Computed values

Compound; Symmetry; Functional; Result
CuAu-ordered Ga2SbAs; -; PET-OMat-S (machine-learned potential); "unit-cell volume 107.5 Å³; number of formula units Z 1"
face-centered cubic Ag; -; PBEsol; cell volume V (4 atoms) 66.53 Å³
PdMg; P4/mmm; PBE; "unit-cell volume 33.04 Å³; number of atoms in the cell 2"
Sr; C2/m; PBEsol; volume of the conventional unit cell (6 atoms) 312.4 Å³
YRu2; P63/mmc; r2SCAN; volume of the unit cell (12 atoms) 211.9 Å³
NaVO2; C2/m; PBE; unit-cell volume (Z = 2) 84.72 Å³
NiCoMoS4; P3m1; r2SCAN+rVV10; cell volume V (28 atoms) 430.4 Å³
Er2MnN3; Immm; r2SCAN; unit cell volume (Z = 2) 149.0 Å³
Ru4SiPd; P-6m2; PBE; volume of the unit cell (Z = 1) 84.58 Å³
LaZr2Ir2; I4/mmm; r2SCAN; "unit cell volume 228.4 Å³; number of atoms in the cell 10"
Co2SiO4; Fd-3m; PET-OMat-S (machine-learned potential); conventional cell volume (Z = 8) 550.5 Å³
NaZn4AsP2; R-3m; r2SCANh; "unit-cell volume (hexagonal axes, Z = 3) 457.9 Å³; volume per atom 19.08 Å³"
SrNi3O6; R-3c; r2SCAN+U; unit-cell volume (hexagonal axes, 60 atoms) 748.8 Å³
Hf2Te; C2/m; r2SCAN; unit cell volume (24 atoms) 577.2 Å³
NaAgSe; P63/mmc; LDA; "unit-cell volume (6 atoms) 124.3 Å³; volume per atom 20.72 Å³"
Ba3InO; Pm-3m; SevenNet-0 (machine-learned potential); "unit cell volume 170.4 Å³; number of atoms in the cell 5"